Na2AgAcCl6 (R3, no. 146) by r2SCAN+rVV10 -> electron density-of-states effective mass 0.45 m_e, electron effective density of states (Nc) at 300 K 7.5e+18 cm⁻³, splitting between the lowest and second-lowest conduction bands 1.04 eV, hole mass 7.2 m_e, hole DOS mass mdh 12 m_e, NV (300 K) 1e+21 cm⁻³
C14H18BrNO4S (P2_1, no. 4) by r2SCAN+rVV10 -> electron density-of-states effective mass 13 m_e, electron effective density of states (Nc) at 300 K 1.2e+21 cm⁻³, splitting between the lowest and second-lowest conduction bands 0.00 eV, hole DOS mass mdh 24 m_e, NV (300 K) 3e+21 cm⁻³, VB1–VB2 splitting 0.00 eV
zinc silicate (Pnma, no. 62) by r²SCAN -> electron density-of-states effective mass 0.34 m_e, electron effective density of states (Nc) at 300 K 5.1e+18 cm⁻³, splitting between the lowest and second-lowest conduction bands 1.77 eV, hole mass 2.7 m_e, hole DOS mass mdh 8.1 m_e, NV (300 K) 5.8e+20 cm⁻³
Sr2AlGeAs (P2_1/m, no. 11) by r2SCAN+rVV10 -> electron density-of-states effective mass 1.6 m_e, electron effective density of states (Nc) at 300 K 5.1e+19 cm⁻³, splitting between the lowest and second-lowest conduction bands 0.00 eV, hole mass 0.25 m_e, hole DOS mass mdh 0.46 m_e, NV (300 K) 7.9e+18 cm⁻³
Ca3C3Br2 (Cmcm, no. 63) by r²SCAN -> electron density-of-states effective mass 0.74 m_e, electron effective density of states (Nc) at 300 K 1.6e+19 cm⁻³, splitting between the lowest and second-lowest conduction bands 0.56 eV, hole mass 1.9 m_e, hole DOS mass mdh 2.6 m_e, NV (300 K) 1e+20 cm⁻³
C18H17ClN2O2 (P-1, no. 2) by r2SCAN+rVV10 -> electron density-of-states effective mass 9.8 m_e, electron effective density of states (Nc) at 300 K 7.7e+20 cm⁻³, splitting between the lowest and second-lowest conduction bands 0.02 eV, hole mass 21 m_e, hole DOS mass mdh 13 m_e, NV (300 K) 1.1e+21 cm⁻³
Rb2YP2S7 (C2, no. 5) by r2SCAN+rVV10 -> electron density-of-states effective mass 1.9 m_e, electron effective density of states (Nc) at 300 K 6.6e+19 cm⁻³, splitting between the lowest and second-lowest conduction bands 0.15 eV, hole mass 1.4 m_e, hole DOS mass mdh 2.1 m_e, NV (300 K) 7.8e+19 cm⁻³
BaNi(SeO3)2 (C2/c, no. 15) by r2SCAN+U -> electron density-of-states effective mass 3.2 m_e, electron effective density of states (Nc) at 300 K 1.4e+20 cm⁻³, energy of the next same-spin conduction band above the lowest conduction band 0.00 eV, energy separation to the opposite-spin conduction band minimum 1.99 eV, hole mass 4.0 m_e, hole DOS mass mdh 2.3 m_e
NaLiCl2 (P4/mmm) by r²SCAN -> electron density-of-states effective mass 0.44 m_e, electron effective density of states (Nc) at 300 K 7.3e+18 cm⁻³, splitting between the lowest and second-lowest conduction bands 2.06 eV, hole mass 2.6 m_e, hole DOS mass mdh 7.1 m_e, NV (300 K) 4.8e+20 cm⁻³
Cd2O(OH)2 (P-3m1, no. 164) by r2SCAN+rVV10 -> electron density-of-states effective mass 0.27 m_e, electron effective density of states (Nc) at 300 K 3.5e+18 cm⁻³, splitting between the lowest and second-lowest conduction bands 3.31 eV, hole mass 2.3 m_e, hole DOS mass mdh 7.8 m_e, NV (300 K) 5.5e+20 cm⁻³
Ba2CrTaS6 (Fm-3m) by r²SCAN -> electron density-of-states effective mass 1.9 m_e, electron effective density of states (Nc) at 300 K 6.3e+19 cm⁻³, energy of the next same-spin conduction band above the lowest conduction band 0.00 eV, hole mass 0.85 m_e, hole DOS mass mdh 2.5 m_e, NV (300 K) 9.6e+19 cm⁻³
C13H17ClN2O3S (P-1, no. 2) by r2SCAN+rVV10 -> electron density-of-states effective mass 8.3 m_e, electron effective density of states (Nc) at 300 K 6e+20 cm⁻³, splitting between the lowest and second-lowest conduction bands 0.07 eV, hole mass 14 m_e, hole DOS mass mdh 10 m_e, NV (300 K) 7.9e+20 cm⁻³
In3WO7 (P1, no. 1) by r2SCAN+U -> electron density-of-states effective mass 0.42 m_e, electron effective density of states (Nc) at 300 K 6.9e+18 cm⁻³, energy of the next same-spin conduction band above the lowest conduction band 1.30 eV, hole mass 17 m_e, hole DOS mass mdh 12 m_e, NV (300 K) 1.1e+21 cm⁻³
RbSrScCl6 (P-31c) by r2SCAN+rVV10 -> electron density-of-states effective mass 31 m_e, electron effective density of states (Nc) at 300 K 4.4e+21 cm⁻³, splitting between the lowest and second-lowest conduction bands 0.00 eV, hole mass 16 m_e, hole DOS mass mdh 26 m_e, NV (300 K) 3.4e+21 cm⁻³
rubidium carbonate (P2_1/c, no. 14) by r²SCAN -> electron density-of-states effective mass 0.57 m_e, electron effective density of states (Nc) at 300 K 1.1e+19 cm⁻³, splitting between the lowest and second-lowest conduction bands 1.06 eV, hole mass 14 m_e, hole DOS mass mdh 16 m_e, NV (300 K) 1.6e+21 cm⁻³
RbKCl6 (P2/m, no. 10) by r2SCAN+rVV10 -> electron density-of-states effective mass 4.8 m_e, electron effective density of states (Nc) at 300 K 2.6e+20 cm⁻³, splitting between the lowest and second-lowest conduction bands 0.09 eV, hole mass 4.1 m_e, hole DOS mass mdh 8.3 m_e, NV (300 K) 6e+20 cm⁻³